With r2SCAN meta-GGA, we obtain for Pd2LaSb (R-3m) an energy above hull of 106 meV/atom, a cohesive energy of 4.59 eV/atom, a states at Fermi level of 0.35 per eV per atom, an unenhanced Sommerfeld coefficient of 3.28 mJ/(mol K²), a density of 8.77 g/cm³ and a formation energy with spin-orbit coupling of -0.917 eV/atom.
With r2SCAN meta-GGA, we obtain for Ga2AuSr2 (C2/m) an energy above hull of 82 meV/atom, a cohesive energy of 3.15 eV/atom, a states at Fermi level of 0.53 per eV per atom, an unenhanced Sommerfeld coefficient of 6.25 mJ/(mol K²), a density of 6.15 g/cm³ and a formation energy with spin-orbit coupling of -0.615 eV/atom.